Within DFT-PBEsol, TlSbF6 in C2/m (-0.5% biaxial strain in the (001) plane) (remark: without LO-TO splitting) is found to have a maximum zone-center phonon frequency (no LO-TO splitting) of 613 cm-1. Within DFT-r2SCAN, Sc6CuSe2 in P-62m is found to have a stiffness coefficient c11 of 138 GPa, a stiffness coefficient c12 of 64.5 GPa, a stiffness coefficient c13 of 48.0 GPa, a stiffness coefficient c33 of 125 GPa and a stiffness coefficient c44 of 64.4 GPa.